Computed values

Formula; Space group; Case; Method; Remark; Result
rhombohedral Au3Al; R-3m, No. 166; -; mBEEF; doubtful; average vF 7.233 10⁵ m/s
HfAu2In; Fm-3m; -; vdW-DF2; doubtful; average vF 7.032 10⁵ m/s
tetragonal cadmium silicon arsenide; P-4m2, No. 115; -; DFT (LDA); -; average vF 3.122 10⁵ m/s
cubic AgSn2; Fm-3m, No. 225; -1.6% biaxial strain in the (111) plane; MS-B86bl; doubtful; "average vF 10.59 10⁵ m/s; strain energy 0.222 meV/atom"
CsCl-type iron monosilicide; -; +3% biaxial strain in the (001) plane; DFT-PBEsol; doubtful; average vF 1.714 10⁵ m/s
hexagonal EuAuGe; P-6m2, No. 187; -; DFT-r2SCAN; -; "average vF 1.659 10⁵ m/s; spin polarization around the Fermi energy 79.40 %; maximum spin magnetic moment on a single atom 6.449 μ_B"